Simulation summary

r²SCAN gives Cs3KZn2H8 (P-3m1) a calculated smallest direct band-gap energy Eg,dir of 4.29 eV.
r2SCAN+rVV10 with HSE06 band edges gives carbon at the arsenic position in AgBaAs (P6_3/mmc) a trap level Et − Ev (0/−) of 0.01 eV and a trap depth Ec − Et (0/−) of 0.68 eV.
r²SCAN predicts that Mg4LaSi3 (P4/mmm) has a room-temperature resistivity of 30 μΩ cm.
r2SCAN+U gives a neutral oxygen vacancy in NbTi4Ca4NaSi5O25 (P1) (O-rich) a formation energy of 5.7 eV.
r2SCAN+U predicts that VMg30CaO32 (P4/mmm) has an average Ca vibrational frequency ωav of 321 cm⁻¹, an average Mg vibrational frequency ωav of 345 cm⁻¹, an average V vibrational frequency ωav of 292 cm⁻¹ and an average O vibrational frequency ωav of 443 cm⁻¹.
r2SCAN+rVV10 predicts that PaYCs2S4 (P2/m) has a bulk resistivity times mean free path along the axis where the product is largest of 442 ×10⁻¹⁶ Ω m².
r2SCAN + SOC predicts that ordered Hg0.5Zn0.5Te (Pmn2_1) (remark: The undoped crystal's own electrons and holes change the coefficient by 10 μV/K or more up to 10¹⁸ per cm³ at 600 K and up to 10¹⁹ at 900 K, and the second set's often at heavier doping and lower temperature too. Those values, of which some even have their sign reversed, hang on the gap, and on giving electrons and holes the same relaxation time. r2SCAN usually makes a gap too narrow. HSE06 gives these bands a gap of 0.69 eV) has a Seebeck tensor component Saa at 600 K without doping of -165 uV/K, a Seebeck tensor component Saa at 900 K without doping of -103 uV/K and a Sb (undoped, 900 K) of -185 uV/K.
r²SCAN predicts that the (001) surface of BaRuZn2Ga (P4/mmm) (ending in half a plane of BaGa over RuZn2) has a WF of 2.8 eV.
r²SCAN predicts that InPt5Mn2 (Pbam) has a magnetisation μ0M of 0.87 T and a spin polarisation at the Fermi level of 34 %.
r²SCAN predicts that Y6Co3Ni (Pmn21) has a K0 of 54 GPa.
r²SCAN predicts that La2InN (Cmcm) has a K0 of 70 GPa.
DD-r2SCANH with spin-orbit coupling predicts that In2GeS (I-42d) has a calculated energy gap of 0.7 eV.
r²SCAN gives SnEuTeO6 (P312) (absolute temperature 600 K) a cubic anharmonic force as a percentage of the harmonic force at classical thermal displacements of 24, a percent of heat-carrying phonon scattering due to four-phonon processes of 8 and a Wigner coherence term as a percentage of total κL of 11.
HSE06 predicts that AlZn2AgSe4 (I-42m) has a calculated energy gap of 2.2 eV.
r²SCAN predicts that CuTi on amorphous HfO2 (remark: a learned potential made the glass) has a work function of the metal surface exposed by separating the interface of 3.56 eV and an unrelaxed work of adhesion of 3.40 J/m^2.
GGA-PBEsol predicts that chalcopyrite zinc germanium arsenide has a lowest Γ-point phonon frequency excluding acoustic modes (imaginary reported as negative) of 65.95 cm⁻¹.